| Compound | Space group | Functional | Remark | Result |
|---|---|---|---|---|
| LiSrNiF6 | P-31c | r2SCAN+U | - | maximum phonon wavenumber 579 1/cm; centroid of the phonon DOS 270 1/cm; first-moment Debye temperature 518 K; maximum phonon gap 18 1/cm; zero-point vibrational energy (ZPVE) 50.2 meV/atom; specific heat capacity at constant volume cV (T = 298 K) 0.713 J/(g K) |
| TiAg3F8 | C222 | r2SCAN | has imaginary modes; may be too low, without LO-TO splitting | maximum phonon wavenumber 601 1/cm |
| MnWO4 | P2/c | r2SCAN+U | - | maximum phonon wavenumber 883 1/cm; maximum longitudinal phonon frequency at the Gamma point 882 1/cm; centroid of the phonon DOS 375 1/cm; first-moment Debye temperature 720 K; maximum phonon gap 0 1/cm; zero-point vibrational energy (ZPVE) 69.8 meV/atom |
| CrSiO2 | P2/c | r2SCAN+U | has imaginary modes; may be too low, without LO-TO splitting | maximum phonon wavenumber 607 1/cm |
| AgSbP2S6 | P-1 | r2SCAN+rVV10 | - | maximum phonon wavenumber 629 1/cm; maximum longitudinal phonon frequency at the Gamma point 629 1/cm; centroid of the phonon DOS 241 1/cm; first-moment Debye temperature 462 K; maximum phonon gap 50 1/cm; zero-point vibrational energy (ZPVE) 44.8 meV/atom |
| IrCaNaH6 | F-43m | r2SCAN | - | maximum phonon wavenumber 2093 1/cm; centroid of the phonon DOS 819 1/cm; first-moment Debye temperature 1571 K; maximum phonon gap 783 1/cm; zero-point vibrational energy (ZPVE) 152.3 meV/atom; specific heat capacity at constant volume cV (T = 298 K) 0.417 J/(g K) |
| SnCdSbAs | Cc | r2SCAN+rVV10 | may be too low, without LO-TO splitting | maximum phonon wavenumber 222 1/cm |
| MgAs2O4 | P4_2/mbc | r2SCAN | - | maximum phonon wavenumber 853 1/cm; centroid of the phonon DOS 368 1/cm; first-moment Debye temperature 706 K; maximum phonon gap 56 1/cm; zero-point vibrational energy (ZPVE) 68.4 meV/atom; specific heat capacity at constant volume cV (T = 298 K) 0.553 J/(g K) |